Simulation summary

1. tetragonal intermetallic Zr3NbAg2 (space group P4/mmm): AM05 (remark: doubtful: it includes the strain energy of another functional's geometry) E_form -0.03 eV per atom